AlTa (#123); SevenNet-l3i5 (machine-learned potential); unit cell volume: 33.52 Å³; number of atoms in the cell: 2
Sn2Pb2S3I2 (#164); r2SCAN+rVV10; unit cell volume: 269.9 Å³; number of formula units Z: 1
Rb2Mg17Te18 (P-4m2); r2SCAN+rVV10; unit cell volume (Z = 1): 1254 Å³; volume per atom: 33.88 Å³
V2PtSe7 (#12); r2SCAN+rVV10; unit cell volume: 829.2 Å³; number of atoms in the cell: 40
Ga3Co6Fe (#11); DFT-r2SCAN; unit cell volume: 231.6 Å³; number of atoms in the cell: 20
HfTiO4 (P2/c); DFT-PBE; unit cell volume (12 atoms): 155.2 Å³
Mo7C6 (#44); DFT-PBEsol; unit cell volume: 276.4 Å³; number of atoms in the cell: 26
CsAlH4 (F-43m); DFT-r2SCAN; unit cell volume (24 atoms): 511.4 Å³; volume per atom: 21.31 Å³